DFT results

DFT-r2SCAN run on Pr₂Zr₂O₅Se₂ in I4/mmm finished: E(VB) − E(VB−1) = 0.00 eV
r2SCAN+rVV10 run on BaCaCdSe3 in Cmcm finished: E(VB) − E(VB−1) = 0.00 eV
DFT-r2SCAN run on Cs2TaClF6 in C2/m finished: E(VB) − E(VB−1) = 0.16 eV
r2SCAN+rVV10 run on CsTlBr₄ in P2₁2₁2₁ finished: E(VB) − E(VB−1) = 0.00 eV
r2SCAN+rVV10 run on BaThAs₂ in R3̄m finished: E(VB) − E(VB−1) = 0.00 eV
r2SCAN+rVV10 run on IrSF in R3m finished: E(VB) − E(VB−1) = 1.96 eV
DFT-r2SCAN run on Ca₆ZrS₈ in Fm3̄m finished: E(VB) − E(VB−1) = 0.00 eV
r2SCAN+rVV10 run on La₂AuScTe₅ in Cmc2₁ finished: E(VB) − E(VB−1) = 0.48 eV
r2SCAN+rVV10 run on K₂SeBr₂Cl₄ in I4/mmm finished: E(VB) − E(VB−1) = 0.59 eV
r2SCAN+rVV10 run on CsHg3Cl7 in C2/m finished: E(VB) − E(VB−1) = 0.00 eV
r2SCAN+rVV10 run on RbTlWS₄ in P2₁/m finished: E(VB) − E(VB−1) = 0.02 eV